DFT results

trigonal MgCdHgSe3 (P3m1, #156), +1.6% biaxial (11-20) strain at constant perpendicular cell length / DFT (PBEsol) / ΔE vs. the undeformed cell: 4.512 meV atom⁻¹ / average in-plane stress (tensile positive): 1.691 GPa
zincite (zinc(II) oxide), -1.5% equibiaxial strain in (0001) / Tersoff (force field) / ΔE vs. the undeformed cell: 3.739 meV atom⁻¹ / average in-plane stress (tensile positive): -3.439 GPa
monoclinic CoCuAl5 (Cm, #8), +0.5% equibiaxial strain in (010) / EAM (force field) / ΔE vs. the undeformed cell: 0.367 meV atom⁻¹ / average in-plane stress (tensile positive): 0.772 GPa
white tin (elemental tin), +0.8% equibiaxial strain in (001) / GFN1-xTB (tight binding) / ΔE vs. the undeformed cell: 2.305 meV atom⁻¹ / average in-plane stress (tensile positive): 2.141 GPa
tetragonal GaBAs2 (P-4m2, #115), +2.4% biaxial (001) strain at constant perpendicular cell length / DFT (PBEsol) / ΔE vs. the undeformed cell: 12.42 meV atom⁻¹ / average in-plane stress (tensile positive): 4.750 GPa
rocksalt niobium(IV) carbide (Fm-3m, #225), -1.6% equibiaxial strain in (001) / PET-OMat-S (machine-learned potential) / ΔE vs. the undeformed cell: 12.59 meV atom⁻¹ / average in-plane stress (tensile positive): -11.59 GPa
trigonal Ge5Si (P3m1, #156), +2.25% equibiaxial strain in (11-20) / DFT (PBEsol) / ΔE vs. the undeformed cell: 11.04 meV atom⁻¹ / average in-plane stress (tensile positive): 3.352 GPa
orthorhombic Sn3Ge3Si4 (Imm2, #44), +1.5% biaxial (001) strain at constant perpendicular cell length / MACE-MPA-0 (machine-learned potential) / ΔE vs. the undeformed cell: 4.387 meV atom⁻¹ / average in-plane stress (tensile positive): 1.771 GPa
LiZnP (F-43m), -1.5% uniaxial strain along [001], other dimensions held / DFT (PBEsol) / ΔE vs. the undeformed cell: 1.665 meV atom⁻¹ / uniaxial stress σ (positive in tension): -2.094 GPa
orthorhombic In2Al2AsPSb2 (Pmm2, #25), -4.5% [100] uniaxial strain, lateral dimensions fixed / DFT (PBE) / ΔE vs. the undeformed cell: 18.01 meV atom⁻¹ / uniaxial stress σ (positive in tension): -4.463 GPa
tetragonal MgZnTe2 (P-4m2, #115), +1% biaxial (001) strain at constant perpendicular cell length / PET-OMAD-S (machine-learned potential) / ΔE vs. the undeformed cell: 1.616 meV atom⁻¹ / average in-plane stress (tensile positive): 0.825 GPa
rhombohedral In3GaP4 (R3m, #160), +3% uniaxial strain parallel to [0001] / MACE-MPA-0 (machine-learned potential) / ΔE vs. the undeformed cell: 7.229 meV atom⁻¹ / uniaxial stress σ (positive in tension): 3.050 GPa
aktashite (Cu6Hg3As4S12), +0.5% uniaxial strain parallel to [0001] / DFT (PBE) / ΔE vs. the undeformed cell: 0.101 meV atom⁻¹ / uniaxial stress σ (positive in tension): 0.375 GPa
tetragonal MgZn2O3 (I4/mmm, #139), -0.75% uniaxial strain parallel to [001] / DFT (LDA) / ΔE vs. the undeformed cell: 0.379 meV atom⁻¹ / uniaxial stress σ (positive in tension): -1.565 GPa
tetragonal ScInN2 (P-4m2, #115), +2% biaxial (001) strain at constant perpendicular cell length / DFT (PBEsol) / ΔE vs. the undeformed cell: 10.33 meV atom⁻¹ / average in-plane stress (tensile positive): 5.688 GPa
α-germanium monotelluride (R3m, #160), -3% uniaxial strain parallel to [1-100] / SCAN / ΔE vs. the undeformed cell: 6.563 meV atom⁻¹ / uniaxial stress σ (positive in tension): -2.458 GPa